DFT results

Compound & Space group & Case & Theory & Remark & ⟨v$_{F}$⟩ [10⁵ m/s] \\
\hline
ordered Ta$_{0.5}$Nb$_{0.5}$N & P$\bar{3}$m1 & biaxially strained by +1.5% in the (11$\bar{2}$0) plane & r2SCAN & doubtful & 4.590 \\
TaSb$_{2}$ (tantalum diantimonide) & I4/mmm & at the lattice parameters of HfSb$_{2}$ & LAK & doubtful & 7.386 \\